AlGa₄Ag₂ (R3̄m, no. 166) by r2SCAN => E above hull 97 meV atom⁻¹, atomization energy per atom 2.88 eV/atom, DOS at E_F 0.24 per eV per atom, bare Sommerfeld coefficient 3.92 mJ/(mol K²), density 7.17 g/cm³
Mg₃BaSi₂ (C2/m, no. 12) by r2SCAN => E above hull 50 meV atom⁻¹, atomization energy per atom 3.05 eV/atom, DOS at E_F 0.33 per eV per atom, bare Sommerfeld coefficient 4.74 mJ/(mol K²), density 3.06 g/cm³